DFT results

Rh2PbNa2O6 in C2/m, #12 by r2SCAN shifted to the HSE06 gap => refractive index at 589 nm normal to the ab plane 2.09, refractive index n along [100] at λ = 589 nm 2.94, n (E ∥ b, λ = 589 nm) 2.99
K4P2S6·4H2O in P21/c, #14, (011) facet, outermost layer H, subsurface O, from the bulk band edges by HSE => VBM depth below vacuum 4.91 eV
PdSr2Ge3 in Fmmm, #69 by r²SCAN => Im ε_inter at ħω = 3 eV 11, Im ε_inter at ħω = 5 eV 6.1
Al3ZnAu4La2 in P-4m2, #115 by r²SCAN => Im ε_inter at ħω = 3 eV 6.6, Im ε_inter at ħω = 5 eV 8.2
Li3GaAl2O6 in C2/m by r²SCAN => occupation n_4s per Ga atom 0.5, VBM-referenced center of mass of the occupied Ga 4s partial DOS -5.54 eV, occupation n_4p per Ga atom 0.8, VBM-referenced center of mass of the occupied Ga 4p partial DOS -3.53 eV, occupation n_3p per Al atom 0.7, VBM-referenced center of mass of the occupied Al 3p partial DOS -3.43 eV
Fe2BaSb4O14 in C2/c, #15 by rev-vdW-DF2 => magnetic moment per atom 0.38 μB per atom
Mo8VNb2 in P1, #1 by r²SCAN => Im ε_inter at ħω = 3 eV 22, Im ε_inter at ħω = 5 eV 18
hexagonal delafossite copper scandium oxide, (10-11) facet, outermost layer half a layer of Sc, subsurface O, from the bulk band edges by r²SCAN => VBM depth below vacuum 3.42 eV
Sc4CaSe5 in C2/m, #12 by r²SCAN => Fermi-level DOS projected onto Ca 3d orbitals (per eV per Ca atom) 0.16, Fermi-level DOS projected onto Sc 3d orbitals (per eV per Sc atom) 1.02, Fermi-level DOS projected onto Se 4p orbitals (per eV per Se atom) 0.047
ordered SrAu2Ge1.5Si0.5 in P-4m2, #115 by r²SCAN => Fermi-level DOS projected onto Sr 4d orbitals (per eV per Sr atom) 0.31, Fermi-level DOS projected onto Au 5d orbitals (per eV per Au atom) 0.12, Fermi-level DOS projected onto Ge 4s orbitals (per eV per Ge atom) 0.065, Fermi-level DOS projected onto Ge 4p orbitals (per eV per Ge atom) 0.47, Fermi-level DOS projected onto Si 3p orbitals (per eV per Si atom) 0.43
Ga2EuBr8 in C2/m, #12 by r2SCAN+rVV10 => atomic volume 33.7 A^3/atom
Zn3Al2SeS5 in R3, at 600 K by r²SCAN => 50% thermal conductivity accumulation frequency at 100 nm grain size 52 cm^-1, 90% thermal conductivity accumulation frequency at 100 nm grain size 119 cm^-1